Calculated properties

[r2SCAN meta-GGA] Sr2CaZn9 (R-3m): width of the hyperbolic region = 0.00 eV, interband ε2 averaged over 800–2500 nm = 59
[r2SCAN meta-GGA] KSrF4 (I41/amd): width of the hyperbolic region = 2.45 eV, interband ε2 averaged over 800–2500 nm = 0.32
[r2SCAN meta-GGA] Ca2Cu4SnGe3 (P-4m2): width of the hyperbolic region = 0.00 eV, interband ε2 averaged over 800–2500 nm = 26
[r2SCAN meta-GGA] Mg6Au5Ge (Cmmm): width of the hyperbolic region = 0.00 eV, interband ε2 averaged over 800–2500 nm = 62
[r2SCAN meta-GGA] ZnGaAl (C2/m): width of the hyperbolic region = 0.00 eV, interband ε2 averaged over 800–2500 nm = 62
[r2SCAN meta-GGA] MgHf4Rh5 (P4/mmm): width of the hyperbolic region = 0.00 eV, interband ε2 averaged over 800–2500 nm = 32
[r2SCAN meta-GGA] Ca2PdZn (P4/mmm): width of the hyperbolic region = 0.00 eV, interband ε2 averaged over 800–2500 nm = 13
[r2SCAN meta-GGA] Ca3Ag7Al2 (R-3m): width of the hyperbolic region = 0.00 eV, interband ε2 averaged over 800–2500 nm = 44